Computed values

Crystal	Symmetry	System	Theory	Remark	Workfunction [eV]	experiment
Ba2Pd4AgSb3	P-4m2	(100) surface, ending in BaPd2AgSb over BaPd2Sb2	r2SCAN	-	3.48	-
D019 Ti₃In	-	(303̄1) slab	r2SCAN	-	4.18	-
V3As2	P4/m	(210) surface, ending in V over VAs2	r2SCAN	-	4.08	-
Pr12MgNi6	Im-3	(100) surface, no spin	r2SCAN	-	2.91	-
La₄SnBi₂	I4̄2d	(0 0 1) slab, terminated by a half-occupied layer of Bi, with 2 La beneath	r²SCAN+rVV10	-	3.17	-
Ti₂TlC MAX phase	-	(101̄0) slab, terminated by Tl (out of Ti₂Tl), with 2 Ti (out of Ti₂Tl) and 2 C beneath	r2SCAN	-	3.99	-
Cu₇S₄	Pnma	(0 1 1) slab	r²SCAN+rVV10	-	5.04	-
Ba₂Ca₃Mg₂	Cmmm	(0 0 1) slab, Ba₂Ca₂-terminated, with CaMg₂ beneath	r2SCAN	-	2.69	-
Fe₅Pt	Cmmm	(3 3 1) slab	r2SCAN	-	4.27	-
HfTi₂N₃	P6₃/mmc	(101̄8) slab	r2SCAN	-	3.56	-
Th₂Au	I4/mcm	(1 1 0) slab, terminated by a half-occupied layer of Th, with 2 Au beneath	r2SCAN	-	3.50	-
Ta2NbRh3	Pmma	(102) surface	r2SCAN	-	4.54	-
U₄Tc₇Ge₆	Im3̄m	(1 0 0) slab, Ge-terminated, with Tc₅Ge₄ beneath	r2SCAN	-	4.71	-
Ta3AlC	Cmcm	(001) surface, ending in Ta over C	r2SCAN	-	4.18	-
ZrMnFe	Imma	(0 3 1) slab	r2SCAN	-	3.62	-
NdAuSn	P6₃mc	(101̄0) slab, AuSn-terminated, with 2 Nd beneath	r2SCAN	-	4.40	-
Y₄RhPt₃	Pmm2	(0 1 1) slab, Pt-terminated, with Y, Y, Pt and Rh beneath	r2SCAN	-	3.32	-
Fe₃Te₄	Fd3̄m	(1 1 1) slab	r2SCAN	-	5.15	-
bct Sn	I4/mmm	(0 0 1) slab, 21.9 Å thick	PBEsol	-	4.05	Sn (I41/amd): work function 4.4 eV (clean surface in vacuum)
AlB2-type TaB₂	-	(112̄2) slab	r2SCAN	-	4.30	TaB2 (P6/mmm): work function 4.09 eV (298 K)
VO	P4/nmm	(100) surface, 9.8 Å film	r2SCAN	-	3.15	-
BaAu2InSn	P4/nmm	(001) surface, ending in half a plane of Ba over Au	r2SCAN	-	1.78	-
Sc₄PtZn₂Ga	R3̄m	(0001) slab, Zn-terminated, with Sc beneath	r2SCAN	-	4.24	-
MgAu₂Ga	P6₃/mmc	(101̄0) slab, MgAu₂-terminated, with MgAu₂ beneath	r2SCAN	-	4.19	-
Zr₄O	R3̄	(011̄2) slab, terminated by 2 Zr, with O beneath	r2SCAN	-	3.10	-
SrPtSbO₆	P312	(0001) slab, terminated by a half-occupied layer of Sr, with 3 O beneath	r2SCAN	-	3.82	-
GeSb₂Se₄	-	atomically thin sheet, two monolayers in the same orientation, selenium above selenium	LDA	doubtful: the k-mesh, or the interpolation on it, may be too coarse	5.72	-
Ti2PSe2	-	sheet, two layers, parallel, Se over Ti	r²SCAN+D3(BJ)	-	5.44	-
Ca3Ni4In4	-	(001) film, about 8 Å thick (on the ordered crystal's own axes), with Ga for the outermost In	HSE06	doubtful	3.99	-
Zr2O	Pnnm	(110) surface, 11.4 Å film	HSEsol	-	3.35	-
InGaBSb₃	Imm2	(1 0 0) slab, 8.3 Å thick	PBEsol	-	4.40	-
Pd3Cu2In	Cmmm	(010) surface, 12.3 Å film	PBEsol	-	4.64	-